Task: estimate the r²SCAN result for a defect pair of a substitutional Y impurity at the Hf site and a substitutional Sn impurity at the Hf site in m-hafnium oxide.
Answer: metastable (2−/−) thermodynamic transition level above the valence band edge 4.26 eV and metastable (3−/2−) thermodynamic transition level above the valence band edge 3.79 eV

Q: What does r²SCAN give for a substitutional F impurity at the O site in hafnon (hafnium silicate) (remark: the host may rearrange around F_O(-1))?
A: The metastable (−/0) thermodynamic transition level above the valence band edge is 3.98 eV.

Q: What does HSE06 give for a defect pair of a vacant As site and a substitutional O impurity at the As site in zinc-blende gallium arsenide (remark: the host may rearrange around O_As–v_As(0); O_As–v_As can rearrange into a lower defect)?
A: The metastable (0/+) thermodynamic transition level above the valence band edge is 0.35 eV, the metastable (0/+) thermodynamic transition level below the conduction band edge is 1.00 eV, the metastable (−/0) thermodynamic transition level above the valence band edge is 1.25 eV and the metastable (−/0) thermodynamic transition level below the conduction band edge is 0.10 eV.

Q: What does PBE0 give for O vacancy in theta-Al2O3 in C2/m?
A: The metastable (+/2+) thermodynamic transition level above the valence band edge is 4.01 eV and the metastable (0/+) thermodynamic transition level above the valence band edge is 3.38 eV.